First-principles data

According to r²SCAN+rVV10, HgZr4S8 (R-3m) has a unit-cell volume (hexagonal axes, Z = 3) of 1117 Å³ and a volume per atom of 28.64 Å³. At the HSE06+D3(BJ) level, ZnAs$_{2}$Te (R3m, rhombohedral) shows a unit-cell volume (hexagonal axes, Z = 3) of 284.5 Å³ and a volume per atom of 23.71 Å³.